| crystal | space group | functional | result |
|---|---|---|---|
| Ge3 Ir4 Ni2 | No. 38 | DFT (PBE) | unit-cell volume (18 atoms) 251.0 Å³ |
| NaCl-type HgS | - | DFT (PBEsol) | unit-cell volume 163.1 Å³; number of formula units Z 4 |
| BaSc8As4Se6 | P21/m | DFT (r2SCAN) | unit-cell volume 897.9 Å³; number of formula units Z 2 |
| As2 Sb1 Sr1 | No. 12 | r2SCAN+rVV10 | unit-cell volume (16 atoms) 437.4 Å³; volume per atom 27.34 Å³ |
| Ga1 La3 Ni1 | No. 12 | DFT (r2SCAN) | unit-cell volume (20 atoms) 524.4 Å³ |
| Al3 Ca3 Si5 Sr1 | No. 156 | DFT (r2SCAN) | unit-cell volume (Z = 1) 269.6 Å³; volume per atom 22.47 Å³ |
| Al1 Au1 Lu1 | No. 216 | DFT (PBE) | unit-cell volume 276.9 Å³; number of atoms in the cell 12 |
| Bi1 S4 Sb1 Sn1 | No. 119 | DFT (LDA) | unit-cell volume 342.5 Å³; number of formula units Z 2 |
| Ca1 Cl3 Rb1 | No. 167 | DFT (r2SCAN) | unit-cell volume (hexagonal axes) 910.8 Å³; number of atoms in the cell 30 |
| Rb2Cu2Cl5 | Ima2 | hybrid DFT (HSE06) | unit-cell volume 1008 Å³; number of atoms in the cell 36 |
| TiNbMo2 | Fm-3m | DFT (PBEsol) | unit-cell volume 252.4 Å³; number of formula units Z 4; volume per atom 15.77 Å³ |
| MgCd4SeTe4 | Imm2 | PET-OMat-S (machine-learned potential) | unit-cell volume 692.5 Å³; number of formula units Z 2 |
| Au1 O1 | No. 131 | BEEF-vdW | unit-cell volume (Z = 2) 63.91 Å³ |
| K<sub>4</sub>(C<sub>4</sub>H<sub>4</sub>O<sub>6</sub>)<sub>2</sub>·H<sub>2</sub>O | No. 5 | r2SCAN+rVV10 | unit-cell volume (Z = 2) 753.9 Å³ |
| Ge1 Pt1 Se1 Te1 | No. 123 | DFT (r2SCAN) | unit-cell volume 85.22 Å³; number of atoms in the cell 4 |
| S4 Sn1 Zn2 | No. 111 | SOGGA11 | unit-cell volume 176.3 Å³; number of atoms in the cell 7 |